Ba2CuPtGe6 [Amm2] by HSE06 → cell volume V (20 atoms) 427.9 Å³
Ba3La2Sb4 [Pnma] by r2SCAN → cell volume V (36 atoms) 1500 Å³
tetragonal MgK2GeS4 [I-42m, No. 121] by r2SCAN+rVV10 → cell volume V (Z = 2) 373.4 Å³
orthorhombic NiCo2Ti3Si3 [Amm2, No. 38] by PBE → cell volume V 234.9 Å³, number of formula units Z 2, volume per atom 13.05 Å³
VSn2Pt2Te10 [P-3m1] by rev-vdW-DF2 → cell volume V 416.4 Å³, number of formula units Z 1
CaCuN [P42/mmc] by r2SCANh → cell volume V 90.84 Å³, number of formula units Z 2
rhombohedral AlBiO3 [R3c, No. 161] by HSE06 → cell volume V (hexagonal axes, Z = 6) 333.3 Å³, volume per atom 11.11 Å³
WGeSi [Cm] by PET-OMat-S (machine-learned potential) → cell volume V (24 atoms) 348.8 Å³